First-principles data

When the orthorhombic silicon diselenide (010)/rhombohedral cuprous ferrite (01-12) heterointerface is calculated with r2SCAN+rVV10 with HSE06 band edges, the band offset VBM(film) − VBM(substrate) is -0.97 eV and the band offset CBM(film) − CBM(substrate) is -0.03 eV.

We ran r²SCAN on rutile niobium(IV) oxide and found that its modulus of elasticity is 268 GPa.

We ran GGA-PBEsol on MoCrSm2O8 (I-4m2) (+3% [001] uniaxial strain) and found that its net spin moment is 1.0 μB/atom.

When Tc2HgPbO8 (R-3m) is calculated with r2SCAN with spin–orbit coupling, the hole-band spin splitting is 0.00 meV, the linear-in-k valence-band spin-splitting parameter is 0.00 eV Å, the spin-orbit-induced spin splitting in the conduction band is 0.00 meV and the conduction-band spin-splitting constant α is 0.00 eV Å.

When scandium trichloride (Pm-3m) is calculated with GGA-PBEsol (remark: without LO-TO splitting), the top zone-centre optical mode is 256 cm^-1.

When dinitrogen tetraoxide (P2_1/c) is calculated with r2SCAN+rVV10, the bulk-to-shear modulus ratio is 1.84, the P-wave velocity V_P is 3.30 km s⁻¹, the transverse sound velocity is 1.85 km s⁻¹, the Debye velocity is 2.06 km s⁻¹, the θ_Debye is 266 K and the minimum lattice contribution to the thermal conductivity is 0.74 W/m·K.

When a film of tetragonal CdZnTe2(100) [zincblende (110)] on cubic lanthanum aluminate (110) is calculated with r2SCAN+rVV10, the work of separation (WoS) is 0.526 J/m^2, the shortest interatomic distance across the interface is 1.91 Å and the interfacial dipole is 0.735 eV.

When ordered Ba0.5Sr0.5SeO3 (R-3) is calculated with r2SCAN+D3(BJ)-ATM, the orientationally averaged electronic relative permittivity ε_r,∞ is 3.015, the mean long-wavelength refractive index is 1.736 and the optical anisotropy Δn (n_e − n_o) is -0.135.

When SrMn2P2 (Pnma) is calculated with r2SCAN+rVV10, the cell volume per atom is 20 Å³ per atom.

We ran r²SCAN on Mg2Au8In (Immm) and found that its optical absorption per unit volume of a small spherical particle in water between 400 and 700 nm is 21 μm²/μm³ and its optical absorption per unit volume of a small spherical particle in water between 700 and 1350 nm is 2.3 μm²/μm³.

We ran r²SCAN on Al3CuRh4 (R-3m) and found that its EFG V_zz (Cu) is -0.45 ×10²¹ V/m², its EFG asymmetry (Cu) is 0.00, its magnitude of e²qQ/h at the Cu site is 2.38 MHz and its highest zero-field quadrupole resonance frequency of the Cu nuclei is 1.19 MHz.

We ran r²SCAN on MgHfIrRh (F-43m) and found that its density ρ is 12.98 g/cm³, its mean nearest-neighbour (NN) spacing is 2.745 Å, its a-axis lattice constant is 6.340 Å and its mean bond length between the Hf site and its 8 nearest neighbours is 2.745 Å.